First-principles data

With r²SCAN, we obtain for Rb3Np(PO4)2 (C2/m) a CBM effective mass of 16.00 m0. With GGA-PBEsol, we obtain for BaAu2SnSeO3 (P1) a CBM effective mass of 0.53 m0. With r2SCAN+rVV10, we obtain for KCuZrCl6 (P-31c) a CBM effective mass of 8.40 m0. With r2SCAN+U, we obtain for Ba2CoSbO6 (I4/mmm) a CBM effective mass of 8.60 m0. Calculations on Na2Ag2PaTe4 (C2/m) with r2SCAN+rVV10 yield a CBM effective mass of 2.60 m0. Calculations on ordered AgCl0.5I0.25Br0.25 (Aem2) with GGA-PBEsol yield a CBM effective mass of 0.20 m0. Calculations on Cs2AgCl3 (Pnma) with r2SCAN+rVV10 yield a CBM effective mass of 0.48 m0. Calculations on C7H9N3O2 (P-1) with r2SCAN+rVV10 yield a CBM effective mass of 3.00 m0. With r2SCAN+rVV10, we obtain for In2HfF6 (P-3m1) a CBM effective mass of 0.57 m0. With r²SCAN, we obtain for BaNbO2N (P4/mmm) a CBM effective mass of 0.48 m0. Calculations on K2CaMnCl6 (R-3) with r2SCAN+U+rVV10 yield a CBM effective mass of 8.00 m0. With r2SCAN+D3(BJ)-ATM, we obtain for CBr3F3Ge (C2/m) a CBM effective mass of 1.76 m0. Calculations on Na3Ca2BiO6 (Fddd) with r²SCAN yield a CBM effective mass of 0.55 m0. Calculations on Na3La3SnS8 (R-3m) with r2SCAN+rVV10 yield a CBM effective mass of 0.40 m0. Calculations on ZnMo2O7 (P21) with r²SCAN yield a CBM effective mass of 4.80 m0. Calculations on NH3BH3 (Cmc21) with r2SCAN+rVV10 yield a CBM effective mass of 0.77 m0. With r²SCAN, we obtain for Gd10S19 (P42/n) a CBM effective mass of 0.44 m0. With r2SCAN+rVV10, we obtain for ordered Cs0.5Na0.5TlBr4 (I-4) a CBM effective mass of 0.53 m0. With MS1, we obtain for NaCl3 (R-3m) (uniaxially strained by -1% along [1-100]) (remark: doubtful: the cells may differ in a second way, such as a distortion that only some of them made, so their differences needn't come from the stated change) a CBM effective mass of 0.76 m0. Calculations on C8H6BrN3O2 (P-1) with r2SCAN+rVV10 (remark: doubtful: the cell isn't fully relaxed) yield a CBM effective mass of 4.43 m0. Calculations on Fr3CoO3 (P21/m) with r2SCAN+U+rVV10 yield a CBM effective mass of 7.80 m0. With r²SCAN, we obtain for K3Y2AcO6 (C2/m) a CBM effective mass of 0.66 m0. With r2SCAN+D3(BJ), we obtain for AuCoCl3 (Cmc21) a CBM effective mass of 2.15 m0. Calculations on C7H8N2O4 (P-1) with r2SCAN+rVV10 yield a CBM effective mass of 2.50 m0. Calculations on MnSnF6 (R-3) with r2SCAN+U yield a CBM effective mass of 0.63 m0. With AM05, we obtain for InAl5P5Sb (Cm) (remark: doubtful) a CBM effective mass of 0.33 m0. With r²SCAN, we obtain for Na2InGaS4 (I-42m) a CBM effective mass of 0.25 m0. Calculations on Rb2CeBiSe4 (P2/m) with r2SCAN+rVV10 yield a CBM effective mass of 0.41 m0. Calculations on C14H12N2O4 (P-1) with HSE06+D3(BJ) (remark: doubtful) yield a CBM effective mass of 2.66 m0. With r²SCAN, we obtain for Ba2Cu(PO4)2 (C2/m) a CBM effective mass of 16.00 m0. Calculations on CsKRbBiF6 (R3) with r2SCAN+D3(BJ)-ATM yield a CBM effective mass of 2.11 m0. Calculations on CsBiSSe (R3m) (+1.6% biaxial strain parallel to (0001), zero out-of-plane strain) with GGA-PBEsol yield a CBM effective mass of 0.19 m0.